First-principles data

GFN1-xTB (tight binding) gives tetragonal CoNi$_2$Si$_6$ (space group I4/mmm, tetragonal) a volume of the conventional unit cell (Z = 2) of 259.5 Å³ and a volume per atom of 14.41 Å³.

r²SCAN+U gives monoclinic Sr$_3$Ni$_2$O$_6$ (space group C2/c, monoclinic) a volume of the conventional unit cell of 567.2 Å³ and a number of atoms in the cell of 44.

PET-MAD-S 1.6 (machine-learned potential) predicts that B2 ZnY (space group Pm-3m) has a conventional cell volume of 45.43 Å³, a number of atoms in the cell of 2 and a volume per atom of 22.72 Å³.

DFT (r2SCAN) gives tetragonal Ru$_3$ZnGa$_2$ (space group P4/mmm, tetragonal) a cell volume V of 80.78 Å³ and a number of formula units Z of 1.

hybrid DFT (HSE06) predicts that trigonal ordered In$_{0.75}$Al$_{0.25}$P (space group P3m1, trigonal) has a unit cell volume (8 atoms) of 194.6 Å³.

r²SCAN+D4 predicts that rhombohedral Ir$_2$Si$_3$Te$_3$ (space group R$\bar{3}$, rhombohedral) has a unit-cell volume (hexagonal axes) of 2062 Å³ and a number of atoms in the cell of 96.

DFT (PBEsol) gives trigonal Ga$_3$PAs$_2$ (space group P3m1, trigonal) a unit cell volume (Z = 1) of 130.7 Å³.

DFT (r2SCAN) gives GdRu2Ge2 (space group I4/mmm) a cell volume (Z = 2) of 178.7 Å³ and a volume per atom of 17.87 Å³.

r²SCAN+U predicts that triclinic LiBi$_4$CoO$_8$ (space group P$\bar{1}$, triclinic) has a cell volume of 193.9 Å³, a number of formula units Z of 1 and a volume per atom of 13.85 Å³.

PET-OMat-S+D3(BJ) (machine-learned potential) gives C16H11BrO (space group P21/c) a volume of the unit cell of 1184 Å³ and a number of atoms in the cell of 116.

DFT-LDA predicts that trigonal GaAl$_2$As$_2$Sb (space group P3m1, trigonal) has a cell volume V (6 atoms) of 145.4 Å³ and a volume per atom of 24.23 Å³.

hybrid DFT (HSE06) gives monoclinic Cu$_2$BeSiSe$_2$S$_2$ (space group Pc, monoclinic) a conventional cell volume (16 atoms) of 293.1 Å³.

DFT (r2SCAN) predicts that tetragonal LiGa$_3$ (space group P4$_2$/mnm, tetragonal) has a unit cell volume (16 atoms) of 279.2 Å³.

r²SCAN+rVV10 gives orthorhombic SnIF (space group Pnma, orthorhombic) a volume of the conventional unit cell (12 atoms) of 343.0 Å³.

DFT (PBEsol) predicts that orthorhombic SrCaAsI (space group Pmm2, orthorhombic) has a unit cell volume of 172.4 Å³, a number of atoms in the cell of 4 and a volume per atom of 43.09 Å³.

r²SCAN+U predicts that NiCrVO6 (space group Cm) has a conventional cell volume (18 atoms) of 222.7 Å³.

MACE-MPA-0 (machine-learned potential) gives Tl2ZnTiS4 (space group C2/m) a cell volume of 363.7 Å³ and a number of formula units Z of 2.

DFT (PBE) gives L12 Ni3Fe (space group Pm-3m) a cell volume of 44.50 Å³ and a number of atoms in the cell of 4.

DFT (PBEsol) predicts that cubic CrFe$_4$Pd (space group F$\bar{4}$3m, cubic) (remark: doubtful) has a unit-cell volume of 282.3 Å³ and a number of formula units Z of 4.

hybrid DFT (HSE06) predicts that tetragonal SrMg$_6$InGa (space group P4mm, tetragonal) has a cell volume (Z = 1) of 224.5 Å³.

DFT (r2SCAN) gives orthorhombic Pd$_3$GeBi$_2$ (space group Cmc2$_1$, orthorhombic) a unit cell volume (24 atoms) of 487.7 Å³.

PET-OMAD-S (machine-learned potential) gives trigonal NaLiV$_2$S$_4$ (space group P$\bar{3}$m1, trigonal) a cell volume V of 119.6 Å³ and a number of formula units Z of 1.

r²SCAN+rVV10 predicts that monoclinic V$_2$O$_5$ (space group C2/m, monoclinic) has a volume of the conventional unit cell of 349.4 Å³ and a number of formula units Z of 4.

MACE-MPA-0 (machine-learned potential) gives AlBAs2 (space group P3m1) a unit cell volume of 75.35 Å³, a number of atoms in the cell of 4 and a volume per atom of 18.84 Å³.

r²SCAN+U predicts that Cu11Mg4O15 (space group Pmm2) has a volume of the unit cell of 595.8 Å³ and a number of formula units Z of 2.

optB86b-vdW gives cubic K$_2$Cd(CN)$_4$ (space group Fd$\bar{3}$m, cubic) a volume of the unit cell of 2104 Å³ and a number of atoms in the cell of 88.

SevenNet-0+D3(BJ) (machine-learned potential) gives SnSiO4 (space group I41md) a volume of the conventional unit cell (24 atoms) of 242.3 Å³.

OFR2 predicts that monoclinic GaAl$_5$Sb$_5$As (space group Cm, monoclinic) has a unit cell volume (Z = 2) of 668.7 Å³ and a volume per atom of 27.86 Å³.

DFT (r2SCAN) predicts that orthorhombic Ba$_2$NbF$_8$ (space group Pnma, orthorhombic) has a unit cell volume (44 atoms) of 640.2 Å³ and a volume per atom of 14.55 Å³.

DFT (r2SCAN) predicts that Zr2Ti6Mn6Fe9Be (space group R-3m) has a unit cell volume (hexagonal axes, 72 atoms) of 998.6 Å³.

r²SCAN+D3(BJ) gives cubic RaF$_2$ (space group Fm$\bar{3}$m, cubic) a unit cell volume (Z = 4) of 258.7 Å³ and a volume per atom of 21.56 Å³.

DFT-LDA gives monoclinic SnGeSe$_3$S (space group Pm, monoclinic) a unit cell volume of 134.7 Å³ and a number of formula units Z of 1.